With r2SCAN, we obtain for CaFe₂In₃ (#63) a mean Ca Bader volume of 16.5 Å³, a mean Fe Bader volume of 17.7 Å³ and a mean In Bader volume of 26.2 Å³. With r2SCAN, we obtain for Y₂Ni₆SiB (#166) a mean Y Bader volume of 14.8 Å³, a mean Ni Bader volume of 14.3 Å³, a mean Si Bader volume of 14.9 Å³ and a mean B Bader volume of 7.6 Å³. With r2SCAN, we obtain for DyNi₂P₂ (#139) a mean Dy Bader volume of 14.8 Å³, a mean Ni Bader volume of 11.3 Å³ and a mean P Bader volume of 15.9 Å³. With r2SCAN+rVV10, we obtain for Tb2Te3 (Fddd) a mean Tb Bader volume of 18.1 Å³ and a mean Te Bader volume of 45.6 Å³. With r2SCAN, we obtain for Ca2Zn5Al3 (P-4m2) a mean Ca Bader volume of 14.6 Å³, a mean Zn Bader volume of 20.8 Å³ and a mean Al Bader volume of 19.9 Å³. Calculations on Ba₂GeSi₂ (#12) with r2SCAN yield a mean Ba Bader volume of 29.3 Å³, a mean Ge Bader volume of 28.5 Å³ and a mean Si Bader volume of 29.1 Å³. Calculations on Np(BH₄)₃ (#226) with r2SCAN yield a mean Np Bader volume of 19.2 Å³, a mean B Bader volume of 3.5 Å³ and a mean H Bader volume of 9.7 Å³. Calculations on NiH₂P₂O₆·6H₂O (#14) with r2SCAN+U+rVV10 yield a mean Ni Bader volume of 9.0 Å³, a mean H Bader volume of 1.7 Å³, a mean P Bader volume of 5.6 Å³ and a mean O Bader volume of 17.2 Å³. Calculations on ordered YAs₀.₂P₀.₈ (#71) with r2SCAN yield a mean Y Bader volume of 15.1 Å³, a mean As Bader volume of 32.5 Å³ and a mean P Bader volume of 31.2 Å³. With r2SCAN, we obtain for Ni3Ga4 (Ia-3d) a mean Ni Bader volume of 12.4 Å³ and a mean Ga Bader volume of 13.5 Å³. With r2SCAN+rVV10, we obtain for K₉O₂Br₃F (#164) a mean K Bader volume of 23.4 Å³, a mean O Bader volume of 21.0 Å³, a mean Br Bader volume of 52.4 Å³ and a mean F Bader volume of 18.5 Å³. Calculations on CrZn₂Al₈ (#12) with r2SCAN yield a mean Cr Bader volume of 15.3 Å³, a mean Zn Bader volume of 17.1 Å³ and a mean Al Bader volume of 14.9 Å³. Calculations on Co5Ni (Cmmm) with r2SCAN yield a mean Co Bader volume of 10.7 Å³ and a mean Ni Bader volume of 11.0 Å³. With r2SCAN, we obtain for Nb2CoRh (P4/mmm) a mean Nb Bader volume of 14.0 Å³, a mean Co Bader volume of 14.3 Å³ and a mean Rh Bader volume of 17.8 Å³. Calculations on La₂AgIn₃ (#8) with r2SCAN yield a mean La Bader volume of 25.5 Å³, a mean Ag Bader volume of 26.2 Å³ and a mean In Bader volume of 29.1 Å³. With r2SCAN, we obtain for BaLaIn₄ (#216) a mean Ba Bader volume of 27.9 Å³, a mean La Bader volume of 27.7 Å³ and a mean In Bader volume of 29.5 Å³. With r2SCAN, we obtain for CaBi2O6 (P42/mnm) a mean Ca Bader volume of 11.3 Å³, a mean Bi Bader volume of 13.0 Å³ and a mean O Bader volume of 14.9 Å³. Calculations on BaYSn (#129) with r2SCAN yield a mean Ba Bader volume of 34.3 Å³, a mean Y Bader volume of 22.0 Å³ and a mean Sn Bader volume of 57.0 Å³. With r2SCAN, we obtain for TiMnIr2 (Fm-3m) a mean Ti Bader volume of 8.5 Å³, a mean Mn Bader volume of 9.7 Å³ and a mean Ir Bader volume of 19.8 Å³. Calculations on Ca₄Au₅Ga₃ (#8) with r2SCAN yield a mean Ca Bader volume of 13.9 Å³, a mean Au Bader volume of 28.8 Å³ and a mean Ga Bader volume of 20.1 Å³. With r2SCAN, we obtain for Zr₆Ni₂N (#12) a mean Zr Bader volume of 17.8 Å³, a mean Ni Bader volume of 21.5 Å³ and a mean N Bader volume of 12.2 Å³. With r2SCAN+U, we obtain for Cs₄UGe₈O₂₀ (#14) a mean Cs Bader volume of 38.3 Å³, a mean U Bader volume of 17.2 Å³, a mean Ge Bader volume of 7.7 Å³ and a mean O Bader volume of 16.9 Å³. With r2SCAN, we obtain for Sc₃Co₂Ga₉ (#71) a mean Sc Bader volume of 11.7 Å³, a mean Co Bader volume of 14.2 Å³ and a mean Ga Bader volume of 17.4 Å³. With r2SCAN+rVV10, we obtain for AlI₃Cl₄ (#31) a mean Al Bader volume of 4.5 Å³, a mean I Bader volume of 42.5 Å³ and a mean Cl Bader volume of 34.2 Å³. With r2SCAN, we obtain for ZnP₄O₁₁ (#14) a mean Zn Bader volume of 8.4 Å³, a mean P Bader volume of 2.9 Å³ and a mean O Bader volume of 16.4 Å³. Calculations on PbBi₆PtI₁₂ (#148) with r2SCAN+rVV10 yield a mean Pb Bader volume of 26.6 Å³, a mean Bi Bader volume of 26.6 Å³, a mean Pt Bader volume of 25.6 Å³ and a mean I Bader volume of 49.0 Å³. With r2SCAN, we obtain for Li₅ThP₃ (#63) a mean Li Bader volume of 3.5 Å³, a mean Th Bader volume of 23.3 Å³ and a mean P Bader volume of 36.2 Å³. Calculations on Zr3Mo (P4/mmm) with r2SCAN yield a mean Zr Bader volume of 19.9 Å³ and a mean Mo Bader volume of 24.0 Å³. Calculations on TiBi (#194) with r2SCAN yield a mean Ti Bader volume of 13.0 Å³ and a mean Bi Bader volume of 35.0 Å³. With r2SCAN+U, we obtain for MnGaNbO6 (P42nm) a mean Mn Bader volume of 6.7 Å³, a mean Ga Bader volume of 6.9 Å³, a mean Nb Bader volume of 8.8 Å³ and a mean O Bader volume of 11.7 Å³. Calculations on AgH₃F₆ (#2) with r2SCAN+rVV10 yield a mean Ag Bader volume of 13.2 Å³, a mean H Bader volume of 1.0 Å³ and a mean F Bader volume of 14.9 Å³. With r2SCAN, we obtain for Sc₂TaNbC₄ (#10) a mean Sc Bader volume of 8.9 Å³, a mean Ta Bader volume of 10.9 Å³, a mean Nb Bader volume of 10.8 Å³ and a mean C Bader volume of 13.6 Å³.